DFT results

## LaSmTa2O8 [C2]
r2SCAN results
cell volume per atom: 13 Å^3/atom

## Au(001) on Ga2O3(100) (β-gallia structure)
r2SCAN+rVV10 results
remark: this method failed a lab check: a work of adhesion's change between two substrates
work of separation: 0.68 J m⁻²
work of adhesion (capped at twice the metal surface energy): 0.68 J m⁻²
θc: 121 degrees

## Mn2Co3Si [P63/mmc]
r2SCAN results
net magnetic moment μ: 2.1 μB/atom

## CrSb2F12 [P-1]
HSE06 results
maximum magnitude of the atomic-sphere moment μ(Cr): 3.18 Bohr magnetons

## LaFe12B6 [R-3m]
r2SCAN results
average Bader volume of La: 19.5 Å3
average Bader volume of Fe: 10.7 Å3
average Bader volume of B: 9.3 Å3

## FeTe3O7Br [P2_1/c]
HSE06 results
maximum magnitude of the atomic-sphere moment μ(Fe): 3.88 Bohr magnetons
maximum magnitude of the atomic-sphere moment μ(O): 0.16 Bohr magnetons

## Mn2TaTe6 [C2/m]
r2SCAN+rVV10 results
elastic modulus c44: 16.3 GPa
elastic modulus c55: 11.5 GPa
elastic modulus c66: 24.3 GPa
elastic modulus c15: 4.1 GPa
elastic modulus c25: 3.5 GPa
elastic modulus c35: 7.2 GPa

## Co(NO3)2·2H2O [P2_1/c]
r2SCAN+U+rVV10 results
shear modulus G: 17.6 GPa
elastic modulus: 44.0 GPa
Poisson ratio: 0.25
mass density: 2.60 g cm⁻³
K: 27.6 GPa
A^U: 1.3

## In2Ga3Al3Sb8 [P1], neutral indium vacancy defect (site 1 of 2), 32-atom cell, μi = μi(pure element)
MACE-MPA-0 (machine-learned potential) results
formation energy: 1.5 eV

## La2Ni3RhSn4 [P-4m2]
r2SCAN results
calculated Eg^SOC: 0.00 eV

## pure-silica chabazite (SiO2) [R-3m]
r2SCAN results
elastic modulus c11: 98.3 GPa
elastic modulus c12: 64.5 GPa
elastic modulus c13: 62.5 GPa
elastic modulus c33: 64.7 GPa
elastic modulus c44: 25.4 GPa
elastic modulus c14: 3.7 GPa

## gallium antimonide (110) [F-43m] on molybdenum ditelluride (0001) [P6_3/mmc]
r2SCAN+rVV10 with HSE06 band edges results
ΔEv (film relative to the substrate): 0.518 eV
ΔEc (film relative to the substrate): -0.0764 eV

## CeCd2MnO6 [P2_1/c]
r2SCAN+U shifted to the HSE06 gap results
index of refraction at 589 nm for light polarized 16° from the c-axis: 2.43
index of refraction at 589 nm along a principal axis tilted 19° from a: 2.48
refractive index along the b axis at 589 nm: 2.49

## perovskite rubidium calcium hydride
r2SCAN results
frequency of the highest polar LO mode: 1231 cm^-1

## ThAsS [P4/nmm]
r2SCAN results
cell volume per atom: 23 Å^3/atom

## LiNbO3-type manganese metastannate
r2SCAN+U shifted to the HSE06 gap results
calculated absorption threshold measured from the band-gap energy: 0.19 eV
photon energy at which the direct absorption coefficient reaches 10 μm⁻¹: 4.60 eV
589 nm absorption coefficient due to k-conserving transitions: 0.00 per μm
ideal solar cell efficiency for a 0.5 μm thick absorber with direct absorption only: 14.2 %